First-principles data

Q: What does HSE06 give for the PbSnTe2(10-11) surface [R-3m] (top layer half a plane of Sn, then Te, from the bulk band edges)?
A: The surface EA is 3.79 eV.

Task: estimate the r2SCAN result for the (110) surface of AgCuGa2Se4 [I-4] (ending in AgGaSe2 over Se, from the bulk band edges).
Answer: surface EA 4.70 eV